Simulation summary

Q: What does GGA-PBEsol give for hexagonal Ti₃Sn?
A: The volume of the conventional unit cell is 138.5 Å³, the number of formula units Z is 2 and the volume per atom is 17.32 Å³.

Task: estimate the PET-OMat-S (machine-learned potential) result for triclinic Cs₄Cu₃NiAs₄ (P1).
Answer: cell volume 379.1 Å³ and number of atoms in the cell 12